Calculated properties

- CdGeP$_2$ chalcopyrite: r2SCAN meta-GGA (remark: without LO-TO splitting) highest-frequency Γ mode without LO–TO splitting 383 cm⁻¹
- Ti$_{12}$Tl$_5$C$_8$(0001) surface (space group R3m): r2SCAN meta-GGA (remark: on (0001), next to Tl) energy barrier for H$_2$O dissociation from the molecularly adsorbed state (r²SCAN) 1.50 eV, activation barrier E$_a$ for dissociative adsorption of H$_2$O(g) calculated with the r2SCAN functional 1.36 eV, adsorption energy ΔE$_{ads}$ of H$_2$O dissociated into neighboring fragments, calculated with r2SCAN 0.86 eV, r2SCAN transition-state energy for H$_2$O dissociation 1.36 eV
- CsIBr$_6$ (space group P$\bar{1}$), starting from the P1 structure: SevenNet-0+D3(BJ) (machine-learned potential) average volume per atom 38 Å³ per atom
- PuS$_2$ (space group P4/nmm): r2SCAN meta-GGA formation energy -1.8 eV per atom
- Sn$_2$Si$_4$C$_5$Ge (space group Pmm2), at p = 5 GPa: r2SCAN meta-GGA density of states within about 0.4 eV of the Fermi energy 0.065 states/eV per atom
- BaS2 (space group C2/c), O on S's site, in the growth that favours it most: r2SCAN+rVV10 with HSE06 band edges (remark: further charges may be stable) midgap formation energy 1.93 eV
- HfZr$_2$Cu(110) surface (space group P4/mmm), 11.1 Å thick film: mBEEF WF 3.8 eV
- Ag$_3$Sn$_2$Si$_3$P$_6$ (space group I$\bar{4}$3m), substitutional S on the P site: r2SCAN with HSE06 band edges charge-state transition level (0/1+) referenced to the VBM 0.31 eV, charge-state transition level (0/1+) under the CBM 0.20 eV, charge-state transition level (1-/0) referenced to the VBM 0.49 eV, charge-state transition level (1-/0) under the CBM 0.02 eV